Computed values

r²SCAN+rVV10 predicts that Ag2I8Te (C2/m) has a band centre from the valence band top (filled shells, I 5p) of -1.84 eV.
r²SCAN+U predicts that CeCl6KRb2 (P21/c) has a band centre from the valence band top (filled shells, Ce 4f) of -0.24 eV, an electrons per atom (filled shells, Cl 3p) of 5.6 and a band centre from the valence band top (filled shells, Cl 3p) of -2.92 eV.
r²SCAN+rVV10 gives Br4GaK2Na (P2/m) a band centre from the valence band top (filled shells, Br 4p) of -1.97 eV.
r²SCAN+U+rVV10 predicts that Cl6KMoTl2 (R-3m) has a band centre from the valence band top (filled shells, Mo 4d) of -2.52 eV, an electrons per atom (filled shells, Cl 3p) of 5.5 and a band centre from the valence band top (filled shells, Cl 3p) of -2.18 eV.
r²SCAN+rVV10 predicts that AlNb4Te4Se4 (F-43m) has a band centre from the valence band top (filled shells, Te 5p) of -2.68 eV, an electrons per atom (filled shells, Se 4p) of 4.3 and a band centre from the valence band top (filled shells, Se 4p) of -3.25 eV.